Computed values

Sr2Pd2Ag (space group C2/c, no. 15) by rVV10 (remark: doubtful: it includes the strain energy of another functional's geometry) => relative energy vs. the Immm polymorph 8.49 meV/atom